Computed values

HSE06 predicts that Se_{As} in As₂SeS₂ (P2₁/c, #14) (site 4e at 0.05 0.13 0.28) has a (+/0) defect level above the top of the valence band of 1.07 eV, a donor ionization energy (+/0) of 0.73 eV, an acceptor ionization energy (0/−) of 1.07 eV and a (0/−) defect level below the bottom of the conduction band of 0.72 eV.
HSE06 predicts that Al on Zn's site in CdZn3O4 (Pmn21) (site 2a at 0 0.82 0.5) (remark: further charges may be stable) has a (+/0) defect level above the top of the valence band of 1.96 eV and a donor ionization energy (+/0) of 0.02 eV.
HSE06 gives P_{Al} in Zr₀.₁₈₁₈Al₀.₁₈₁₈O₀.₆₃₆₄ glass (mean over sites) (remark: this method failed its lab check; a learned potential made the glass) an acceptor ionization energy (0/−) of 4.48 eV, a (0/−) defect level below the bottom of the conduction band of 0.79 eV, a (2+/0) defect level above the top of the valence band of 3.62 eV and a (2+/0) defect level below the bottom of the conduction band of 1.65 eV.
r²SCAN predicts that the Ca_{Al}–Y_{Al} complex in wurtzite aluminum nitride (P6₃mc, #186) has a (+/0) defect level above the top of the valence band of 0.10 eV and an acceptor ionization energy (0/−) of 0.65 eV.
HSE06 gives F_{O} in Ba₃Sr₄O₇ (Immm, #71) (site 4j at 0.5 0 0.07) a (+/0) defect level above the top of the valence band of 3.86 eV and a donor ionization energy (+/0) of 0.00 eV.
HSE06 gives Zr on La's site in rock-salt LaP (Fm-3m) a (+/0) defect level above the top of the valence band of 0.13 eV and a donor ionization energy (+/0) of 0.00 eV.
HSE06 gives C on Sb's site in CdGaSbS (R3m) an acceptor ionization energy (0/−) of 0.03 eV and a (0/−) defect level below the bottom of the conduction band of 0.88 eV.
r2SCAN+rVV10 with HSE06 band edges gives Kᵢ in cubic cesium potassium antimonide a (+/0) defect level above the top of the valence band of 1.76 eV and a donor ionization energy (+/0) of 0.01 eV.
HSE06 gives Hᵢ in La₄Si₂O₇Se₃ (I4₁/amd, #141) a (+/−) defect level above the top of the valence band of 2.06 eV and a (+/−) defect level below the bottom of the conduction band of 1.27 eV.
HSE06 gives Znᵢ in zincblende zinc selenide (F4̄3m, #216) (remark: further charges may be stable) a (2+/0) defect level above the top of the valence band of 2.11 eV and a (2+/0) defect level below the bottom of the conduction band of 0.31 eV.
HSE06 gives As vacancy in Zn2Ge2AsP3 (C2) an acceptor ionization energy (0/−) of 0.64 eV and a (0/−) defect level below the bottom of the conduction band of 1.16 eV.
HSE06 gives V_{Au} in Y₃Au₃Sb₄ (I4̄3d, #220) an acceptor ionization energy (0/−) of 0.01 eV and a (0/−) defect level below the bottom of the conduction band of 0.96 eV.
HSE06 gives the C_{O}–Mg_{In} complex in c-indium oxide (remark: C_O–Mg_In(+5) may not be converged; C_O–Mg_In(+3) has rearranged away from the named sites) a (5+/3+) defect level above the top of the valence band of 1.92 eV and a (5+/3+) defect level below the bottom of the conduction band of 0.68 eV.
HSE06 predicts that the S_{O}–Gaᵢ complex in beta-gallium oxide (remark: at or just beyond a band edge in HSE06) has a (+/−) defect level above the top of the valence band of 4.50 eV and a (+/−) defect level below the bottom of the conduction band of -0.31 eV.
r2SCAN with HSE06 band edges predicts that N_{Sb} in half-Heusler VRuSb has a (4+/3+) defect level above the top of the valence band of 0.08 eV and a (4+/3+) defect level below the bottom of the conduction band of 1.08 eV.
HSE06 gives Zn vacancy in Mg2CdZnS4 (I-42m) (remark: further charges may be stable) a (2+/0) defect level above the top of the valence band of 0.89 eV, a (2+/0) defect level below the bottom of the conduction band of 2.57 eV, a (0/2−) defect level above the top of the valence band of 1.57 eV and a (0/2−) defect level below the bottom of the conduction band of 1.89 eV.